Simulation summary

1. Li3Mg5PbBi3 (space group R3m): r2SCAN meta-GGA unit cell volume (hexagonal axes, Z = 3) 938.5 Å³
2. WMoPtAl₉ (space group P312): r2SCAN+SOC unit cell volume 180.5 Å³, number of formula units Z 1
3. Cu₂HgGeS₂Te₂ (space group Fmm2): r2SCAN meta-GGA unit cell volume (32 atoms) 773.4 Å³, volume per atom 24.17 Å³
4. MgZn2O3 (space group R3): DFT (PBEsol) unit cell volume (hexagonal axes) 426.2 Å³, number of atoms in the cell 36
5. NbNiPd (space group Pmmn): DFT (PBEsol) unit cell volume (12 atoms) 168.1 Å³
6. Zr6CoGa2 (space group P-62m): r2SCAN meta-GGA unit cell volume (Z = 1) 178.4 Å³, volume per atom 19.82 Å³
7. BaB₂C₄ (space group P6̄): r2SCAN meta-GGA unit cell volume 279.7 Å³, number of formula units Z 3, volume per atom 13.32 Å³
8. ScAuO2 (space group R-3m): vdW-DF-cx unit cell volume (hexagonal axes) 164.2 Å³, number of formula units Z 3
9. Zr₆ZnSb₂ (space group P6̄2m): DFT (PBEsol) unit cell volume (9 atoms) 191.3 Å³
10. Ca3CuN2O (space group P4/mmm): r2SCAN+D3(BJ) unit cell volume 102.3 Å³, number of formula units Z 1
11. Na2ScTiSe4 (space group P2/m): SevenNet-0 (machine-learned potential) unit cell volume 179.6 Å³, number of formula units Z 1
12. B₅P₃Sb₂ (space group R3m): PET-OMAD-S (machine-learned potential) unit cell volume (hexagonal axes) 418.5 Å³, number of formula units Z 3
13. Ca₂Ni₄Ge₃ (space group Cmce): r2SCAN meta-GGA unit cell volume (36 atoms) 555.5 Å³
14. In2Al2N3P (space group Pmm2): DFT-LDA unit cell volume 116.3 Å³, number of formula units Z 1, volume per atom 14.54 Å³
15. Ti4AgZn (space group P4/mmm): DFT (PBEsol) unit cell volume (6 atoms) 96.88 Å³
16. WC-type molybdenum monocarbide: PET-OMat-S (machine-learned potential) unit cell volume 20.79 Å³, number of formula units Z 1